Simulation summary

Within HSE06 with spin–orbit coupling, electrons in the conduction band of Pb₂B₂O₅ in P1, no. 1 is found to have a Seebeck coefficient at 300 K (doping 1e+18 per cm³) of -540 μV/K, a Seebeck coefficient at 300 K (doping 1e+19 per cm³) of -343 μV/K, a Seebeck coefficient at 300 K (doping 1e+20 per cm³) of -161 μV/K and a Seebeck coefficient at 300 K (doping 1e+21 per cm³) of -44 μV/K.
SrCaZnAs₂ in Cmc2₁, no. 36 was studied in r2SCAN with spin–orbit coupling (remark: The undoped crystal's own electrons and holes change the coefficient by 10 μV/K or more up to 10¹⁸ per cm³ at 900 K, and the second set's often at heavier doping and lower temperature too. Those values hang on the gap, and on giving electrons and holes the same relaxation time. r2SCAN usually makes a gap too narrow. HSE06 gives these bands a gap of 1.24 eV), where its undoped Seebeck coefficient with scattering by density of states (600 K) equals -350 μV/K and its undoped Seebeck coefficient with scattering by density of states (900 K) equals -303 μV/K.
C₂₈H₃₀MnN₆O₈S₂ in P1̄, no. 2 was studied in r2SCAN with spin–orbit coupling, where its spin magnetisation equals 0.08 T.
Within DFT (r2SCAN), TlUSbO₆ in Imma, no. 74 is found to have a field gradient Vzz (Tl) of -18.0 ×10²¹ V/m², a field gradient's asymmetry (Tl) of 0.14, a field gradient Vzz (U) of -26.8 ×10²¹ V/m², a field gradient's asymmetry (U) of 0.19, a field gradient Vzz (Sb) of -2.48 ×10²¹ V/m² and a field gradient's asymmetry (Sb) of 0.78.
Within HSE06 with spin–orbit coupling, hole transport in NaInCr₂O₈·2H₂O in C2/m, no. 12 is found to have a Seebeck coefficient at 300 K (doping 1e+18 per cm³) of 691 μV/K, a Seebeck coefficient at 300 K (doping 1e+19 per cm³) of 493 μV/K, a Seebeck coefficient at 300 K (doping 1e+20 per cm³) of 301 μV/K and a Seebeck coefficient at 300 K (doping 1e+21 per cm³) of 134 μV/K.
Ti₈C₅(0001) in R3̄m, no. 166 (terminated by 4 Ti over 4 C and, on the other side, terminated by C over 4 Ti) was studied in DFT (r2SCAN), where its mean surface energy equals 2.59 J/m² and its mean tensile surface stress averaged over directions equals 0.2 N/m.
A sulfur vacancy in BiGa₂S₄ in P4/nnc, no. 126 (in the growth that favours it most) was studied in r2SCAN with HSE06 band edges, where its formation energy with Fermi level in mid gap equals 1.83 eV.
BaPtAuAl₅(001) in Imm2, no. 44 (terminated by a half-occupied layer of BaAl over 2 Al and Pt) was studied in DFT (r2SCAN), where its work function equals 3.14 eV.